{"formula": "CaZnMn(AsO4)2(OH)·H2O", "sg": "P1", "xc": "r²SCAN+U shifted to the HSE06 gap", "long-wavelength index of refraction": 1.80, "ε_inf": 3.26, "real refractive index (589 nm)": 1.83, "Δn (long-wavelength limit)": 0.127, "Δn at 589 nm": 0.143, "Vd": 37}